Simulation summary

compound  symmetry  case  theory  remark  result
BiAg5Se4  #71  -  r²SCAN  -  elastic constant (C44) 8.2 GPa; elastic constant (C55) 6.4 GPa; elastic constant (C66) 13.2 GPa
Ge2Si5C  Amm2  B substituting for C, 1 in 4  r²SCAN  -  substitution energy -1.34 eV
Pd3Pt6Ag  P-3m1  -  r²SCAN  -  net moment 0.20 μB per atom
FeGa  Pmna  -  r²SCAN  -  net moment 0.00 μB per atom
Cd3NiY10  #194  -  r²SCAN  -  states at the Fermi level per eV per atom of its element (Y 4d) 0.68; states at the Fermi level per eV per atom of its element (Ni 3d) 0.070; states at the Fermi level per eV per atom of its element (Cd 4d) 0.013
KRb2InF4  Pm  -  PET-MAD-S 1.6 (machine-learned potential)  -  lowest optical phonon at the zone centre (negative if imaginary) -158.4 cm⁻¹
Al8C3N4  R-3m  electrons  HSE06 + spin-orbit coupling  -  Seebeck coefficient at 300 K (doping 1e+18 per cm³) -4 μV/K; Seebeck coefficient at 300 K (doping 1e+19 per cm³) -4 μV/K; Seebeck coefficient at 300 K (doping 1e+20 per cm³) -4 μV/K; Seebeck coefficient at 300 K (doping 1e+21 per cm³) -11 μV/K
W3In2O12  #60  (010) facet, terminated by 4 O over W and 2 W, from the bulk band edges  HSE06  -  surface electron affinity 5.02 eV
ZnRb5GeBr3  #15  -  r²SCAN  -  density 3.35 g/cm³; energy above competing phases 57 meV/atom; cohesive energy 2.52 eV/atom
AuK4HI2  #10  -  r2SCAN+rVV10  -  electrons per atom (filled shells, K 3p) 6.0; band centre from the valence band top (filled shells, K 3p) -13.10 eV; electrons per atom (filled shells, Au 5d) 9.9; band centre from the valence band top (filled shells, Au 5d) -1.77 eV; electrons per atom (filled shells, H 1s) 1.6; band centre from the valence band top (filled shells, H 1s) -0.11 eV
Sb2O5  #136  -  HSE06  -  net moment 0.00 μB per atom
tetragonal RuSrO3  #140  (101) facet, terminated by a half-occupied layer of Ru over O  r²SCAN  -  tensile surface stress averaged over directions -1.3 N/m
KNaRhO3  C2/m  -  r²SCAN  -  calculated band gap 0.00 eV
ZnRhNiV  #99  -  r²SCAN  -  states at the Fermi level per eV per atom of its element (V 3d) 1.36; states at the Fermi level per eV per atom of its element (Ni 3d) 0.63; states at the Fermi level per eV per atom of its element (Rh 4d) 0.45; states at the Fermi level per eV per atom of its element (Zn 3d) 0.008
Ga2MgBa2As4  #12  -  r2SCAN+rVV10  -  quadrupole coupling size (Mg) 13.3 MHz; highest NQR line (Mg) 3.98 MHz; field gradient Vzz (Ga) -5.30 ×10²¹ V/m²; field gradient's asymmetry (Ga) 0.79; quadrupole coupling size (Ga) 21.9 MHz; highest NQR line (Ga) 12.0 MHz
LuI3  R-3  -  r2SCAN+rVV10 shifted to the HSE06 gap  -  refractive index at 589 nm (across c) 2.21; refractive index at 589 nm (along c) 2.17
TaNi2Ga on a F-terminated diamond(110) substrate  -  -  r2SCAN with HSE06 band edges  this method failed its lab check  electron barrier 0.68 eV; hole barrier 4.62 eV
PtGeSe  #29  phosphorus dopant on a selenium site, in the growth that favours it most  r2SCAN with HSE06 band edges  -  formation energy with Fermi level at valence band top (charge 0) 1.00 eV; formation energy with Fermi level at valence band top (charge -1) 1.00 eV
HfNbInC  P-3m1  -  r²SCAN  -  density of states within about 0.4 eV of the Fermi level 0.324 states/eV per atom
Ca3B2O6  #167  -  r²SCAN  -  Frohlich coupling (hole) 5.4; Frohlich coupling (electron) 2.6
K(110) deposited on Pt2Si(112) (ThH2 type)  -  -  r2SCAN+rVV10  -  work of separation 1.60 J/m²; work of adhesion (at most twice the metal's surface energy) 0.26 J/m²; contact angle 0 degrees; spacing 2.25 Å
Hg2NaO2I  #180  -  r²SCAN  -  field gradient Vzz (Na) 1.32 ×10²¹ V/m²; field gradient's asymmetry (Na) 0.21; quadrupole coupling size (Na) 3.32 MHz; highest NQR line (Na) 1.67 MHz; field gradient Vzz (O) -12.9 ×10²¹ V/m²; field gradient's asymmetry (O) 0.64
Al3InGd  #107  -  SevenNet-l3i5 (machine-learned potential)  not the ground state  lowest optical phonon at the zone centre (negative if imaginary) -62.50 cm⁻¹
amorphous Te0.66Ge0.34  -  -  r2SCAN+rVV10  a learned potential made the glass; its conductivities tend to be high  Cahill-Pohl minimum thermal conductivity at 300 K 0.26 W/(m K); Cahill-Pohl minimum thermal conductivity at high temperature 0.26 W/(m K); longitudinal speed of sound 2.35 km/s; transverse speed of sound 1.27 km/s
MoWCoNi2Si4  C2  at 4 GPa  r²SCAN  -  longest distance from Co to its first shell of neighbours 2.525 Å; change in volume -1.949 %
CaCN2  #166  conduction-band electrons  r2SCAN + spin-orbit coupling  -  highest power factor over relaxation time (with a coefficient of at least 100 microvolt per K, 300 K) 3.4 ×10¹⁰ W/(m K² s); highest power factor over relaxation time (with a coefficient of at least 100 microvolt per K, 600 K) 10 ×10¹⁰ W/(m K² s)
HfKS2F  #11  hydrogen in an interstitial position, in the growth that favours it most  r2SCAN with HSE06 band edges  -  formation energy with Fermi level in mid gap 0.86 eV
rock-salt BaO  Fm-3m  N on O's site  HSE06  -  transition level above valence band (0/-1) 2.17 eV; transition level below conduction band (0/-1) 1.15 eV
AgIn3As2Te2  P-4m2  -  HSE06 + spin-orbit coupling  -  electron mass in the lightest direction 0.044 m_e; electron mass in the heaviest direction 0.051 m_e; electron density of states mass 0.040 m_e; effective density of conduction states at 300 K 2e+17 per cm³; hole mass 0.38 m_e; hole mass in the lightest direction 0.32 m_e
BaCoTeO6  C2  at 300 K  r2SCAN+U  -  lattice thermal conductivity 6.0 W/(m K); isotopically pure lattice thermal conductivity 6.1 W/(m K); lattice thermal conductivity in 100 nm grains 4.3 W/(m K); lattice thermal diffusivity 2.8 mm²/s; isochoric heat capacity 2.14 MJ/(m³ K); heat capacity weighted anharmonic linewidth percent of frequency 1.6
Al2Cu2PtPdZr2  #115  -  r²SCAN  -  states at Fermi level with spin-orbit coupling 0.38 per eV per atom
Ni3Fe13  #38  -  r²SCAN  -  largest atomic moment 2.92 μB; magnetisation 2.41 T; size of the spin polarisation at Fermi level 60 %; lead of parallel spins over the best other order 79 meV per magnetic atom